When tetragonal Mo2Ba3O7 (I4/mmm, tetragonal) is calculated with r2SCAN, the bulk modulus is 133 GPa.
When tetragonal IrMn2Ti3 (P4/mmm, tetragonal) is calculated with r2SCAN, the bulk modulus is 174 GPa.
We ran r2SCAN on trigonal ordered ZnGa1.75Al0.25 (P-3m1, trigonal) and found that its bulk modulus is 68 GPa.
When orthorhombic TaFrB2O6 (Pmn21, orthorhombic) is calculated with r2SCAN, the bulk modulus is 106 GPa.
We ran r²SCAN+rVV10 on tetragonal RhRuBa2Ge2 (P-4m2, tetragonal) and found that its bulk modulus is 30 GPa.
We ran r2SCAN on TaCoSi (R-3m) and found that its bulk modulus is 196 GPa.
When rhombohedral ordered PtGa0.75Al0.25 (R3, rhombohedral) is calculated with r2SCAN, the bulk modulus is 197 GPa.
When tetragonal PdLa5Se4 (I4/mmm, tetragonal) is calculated with r2SCAN, the bulk modulus is 70 GPa.
When orthorhombic La4N2S3 (Pnnm, orthorhombic) is calculated with r2SCAN, the bulk modulus is 58 GPa.
When Heusler Pd2MgSb is calculated with r²SCAN+rVV10, the bulk modulus is 124 GPa.
When Y3ZnAl (Cmcm) is calculated with r2SCAN, the bulk modulus is 58 GPa.
When tetragonal Mo3CaLi4O12 (I-42d, tetragonal) is calculated with r2SCAN, the bulk modulus is 65 GPa.
When Ti3B3N (Cmcm) is calculated with r2SCAN, the bulk modulus is 249 GPa.
When half-Heusler ScNiBi (F-43m) is calculated with r²SCAN+rVV10, the bulk modulus is 103 GPa.
When tetragonal Al2Ru4TaTi (P4/mmm, tetragonal) is calculated with PET-OMAD-S (machine-learned potential), the bulk modulus is 218 GPa.
We ran r2SCAN on Li3NbO4 (C2/m) and found that its bulk modulus is 101 GPa.
We ran r2SCAN on tetragonal BiCaSrF2 (I4mm, tetragonal) and found that its bulk modulus is 51 GPa.
We ran r2SCAN on tetragonal Pd4LaSrGe4 (P4/mmm, tetragonal) and found that its bulk modulus is 98 GPa.
When tetragonal Al2ZnAgY (I4mm, tetragonal) is calculated with PET-MAD-S 1.6 (machine-learned potential), the bulk modulus is 84 GPa.
When orthorhombic IO2F (P212121, orthorhombic) is calculated with r²SCAN+rVV10, the bulk modulus is 28 GPa.
When hexagonal Bi2Ge3O9 (P63/m, hexagonal) is calculated with PBEsol, the bulk modulus is 48 GPa.
We ran EAM (force field) on rhombohedral Ag3Co2 (R-3m, rhombohedral) and found that its bulk modulus is 143 GPa.
When rhombohedral HfLaN2 (R-3m, rhombohedral) is calculated with r2SCAN, the bulk modulus is 195 GPa.
We ran PET-OMAD-S (machine-learned potential) on orthorhombic ordered CaSe0.25Te0.75 (Cmmm, orthorhombic) and found that its bulk modulus is 40 GPa.
When BaAuInSn2 (I4mm) is calculated with r2SCAN, the bulk modulus is 55 GPa.
We ran r²SCAN+U on Y4Cu2O9 (P-421c) and found that its bulk modulus is 144 GPa.
When cubic Zn3Ni12Hf (Im-3m, cubic) is calculated with r2SCAN, the bulk modulus is 193 GPa.
When cubic SnAlPt (F-43m, cubic) is calculated with PBEsol, the bulk modulus is 127 GPa.
Experimentally, Ga2ZnO4 (spinel, Fd-3m) has a bulk modulus of 233 GPa. We ran r²SCAN+U on orthorhombic Ga2ZnO4 (Imma, orthorhombic) and found that its bulk modulus is 205 GPa.
We ran r2SCAN on orthorhombic GaAuCu4 (Pmmn, orthorhombic) and found that its bulk modulus is 152 GPa.
When tetragonal PtSi (P4/nmm, tetragonal) is calculated with r2SCAN, the bulk modulus is 196 GPa.
When tetragonal Lu2Ba3O6 (I4/mmm, tetragonal) is calculated with PET-MAD-S 1.6 (machine-learned potential), the bulk modulus is 90 GPa.